Crystal & Symmetry & System & Functional & Work function [eV] \\
\hline
tetragonal Li₂CoGa₈ & P4/mmm, no. 123 & (001)-oriented surface, no spin & DFT-r2SCAN & 4.44 \\
NdOs4P12 & Im-3 & (211) surface, ending in P over P, P and Os2P2 & DFT-r2SCAN & 4.77 \\
MgPt₂In & - & (100) film, about 8 Å thick ({110} on the underlying tetragonal axes) & DFT-r2SCAN & 4.18 \\
orthorhombic FeIr₂ & Immm, no. 71 & (015)-oriented surface & DFT-r2SCAN & 4.98 \\
trigonal Cu₂SnP₂ & P3̄m1, no. 164 & (112̄0)-oriented surface, 7.6 Å film & DFT-HSE06 & 4.66 \\
monoclinic KCuMnSe₃ & P2₁/m, no. 11 & (101̄)-oriented surface & DFT-r2SCAN & 2.60 \\
orthorhombic Hf₂Sn & Pnma, no. 62 & (012)-oriented surface & r2SCAN+rVV10 & 4.12 \\
ThC & - & (001) film, about 8 Å thick & DFT-r2SCAN & 2.69 \\
rhombohedral CaNi & R3̄m, no. 166 & (0001)-oriented surface & r2SCAN+rVV10 & 2.98 \\
orthorhombic TiFe₆Al₆ & Immm, no. 71 & (011)-oriented surface, top layer 2 Fe, then 2 Al & DFT-r2SCAN & 4.04 \\
monoclinic SrFeAlTiN₂ & P2₁/m, no. 11 & (110)-oriented surface & DFT-PBEsol & 3.53 \\
hexagonal V₅Si₃N & P6₃/mcm, no. 193 & (0001)-oriented surface & DFT-r2SCAN & 3.73 \\
rhombohedral YFe₂O₄ & R3̄m, no. 166 & (011̄5)-oriented surface, top layer Fe, then O, O and Y & DFT-r2SCAN & 3.82 \\
hexagonal NiNb₃Se₆ & P6₃22, no. 182 & (0001)-oriented surface, top layer a half-occupied layer of Ni, then 3 Se & DFT-r2SCAN & 4.80 \\
TiCu2Al & P63/mmc & (10-10) surface, 10.6 Å film & DFT-r2SCAN & 3.88 \\
rhombohedral Ca₂MgPd₃ & R3̄m, no. 166 & (101̄1)-oriented surface & DFT-r2SCAN & 2.94 \\
Pd8Te & - & (110) film, about 12 Å thick & DFT-HSE06 & 4.96 \\
CrB-type SrSi & - & (001)-oriented surface, top layer SrSi, then SrSi & DFT-r2SCAN & 2.70 \\
orthorhombic TaNb₄C₅ & Immm, no. 71 & (103)-oriented surface & DFT-r2SCAN & 3.68 \\
C15 ScFe₂ & - & (100)-oriented surface, top layer Sc, then 2 Fe & DFT-r2SCAN & 3.26 \\
L11 PtAg & - & (101̄1)-oriented surface, top layer Pt, then Ag & DFT-r2SCAN & 5.17 \\
NbGa2Al & I-4m2 & (101) surface, ending in half a plane of Ga over Ga and Nb & DFT-r2SCAN & 4.55 \\
hexagonal La₂In & P6̄m2, no. 187 & (0001)-oriented surface, top layer La, then LaIn & DFT-r2SCAN & 2.24 \\
orthorhombic Li₂CuAl & Pmmm, no. 47 & (100)-oriented surface & DFT-PBEsol & 2.66 \\
orthorhombic perovskite CaVO₃ & - & (010)-oriented surface, top layer CaO, then O & DFT-r2SCAN & 2.14 \\
cubic Fe₂Cd & Fd3̄m, no. 227 & (311)-oriented surface & DFT-r2SCAN & 4.09 \\
WFe2Al & P4/mmm & (110) surface, 16.1 Å film & DFT-HSE06 & 4.88 \\
C15 ZrCo₂ & Fd3̄m, no. 227 & (111)-oriented surface, top layer Zr, then Co & DFT-r2SCAN & 3.87 \\
rhombohedral ThB₂C & R3̄m, no. 166 & (0001)-oriented surface & DFT-PBEsol & 2.79 \\
monoclinic NbTe₂ & - & (101̄)-oriented surface, top layer Te, then Nb & r2SCAN+rVV10 & 5.04 \\
monoclinic MoAs₂ & C2/m, no. 12 & (101̄)-oriented surface, top layer As, then As and Mo & DFT-r2SCAN & 5.06 \\
rhombohedral CaNi₃ & R3̄m, no. 166 & (0001)-oriented surface, top layer Ni, then Ca & DFT-r2SCAN & 3.27 \\